First-principles data

r2SCAN gives Co3TaB2 (P6/mmm) a nearest neighbours (Co–B) of 2.02 Å and a nearest neighbours (Ta–B) of 2.75 Å.

r2SCAN gives Hf2Co2Pt (P4/mbm) a nearest neighbours (Co–Co) of 2.31 Å, a nearest neighbours (Hf–Co) of 2.54 Å and a nearest neighbours (Co–Pt) of 2.73 Å.

r2SCAN+U gives CuAgPO4 (I-4) a nearest neighbours (P–O) of 1.55 Å, a nearest neighbours (Cu–O) of 1.95 Å and a nearest neighbours (Ag–O) of 2.37 Å.

r2SCAN gives Ag2CuY8 (Cm) a nearest neighbours (Y–Cu) of 2.68 Å and a nearest neighbours (Y–Ag) of 2.94 Å.

r2SCAN predicts that IrSmSi3 (I4mm) has a nearest neighbours (Ir–Si) of 2.34 Å and a nearest neighbours (Sm–Si) of 3.09 Å.

r2SCAN predicts that AgPt2Y (I4/mmm) has a nearest neighbours (Pt–Ag) of 2.92 Å and a nearest neighbours (Y–Pt) of 2.92 Å.

r2SCAN gives PtRhSc2 (Fm-3m) a nearest neighbours (Sc–Pt) of 2.81 Å and a nearest neighbours (Sc–Rh) of 2.81 Å.

r2SCAN+rVV10 predicts that C18H20Cu2I2N2O4S2 (P-1) has a nearest neighbours (H–C) of 1.09 Å, a nearest neighbours (C–O) of 1.21 Å, a nearest neighbours (C–C) of 1.39 Å, a nearest neighbours (N–C) of 1.39 Å, a nearest neighbours (C–S) of 1.80 Å and a nearest neighbours (Cu–S) of 2.26 Å.